Computed values

Ga₂AsP [Cm] was studied in DFT-PBEsol, where its unit cell volume (24 atoms) equals 511.2 Å³.
WC-type TaN was studied in PET-OMat-S (machine-learned potential), where its unit cell volume equals 21.92 Å³ and its number of formula units Z equals 1.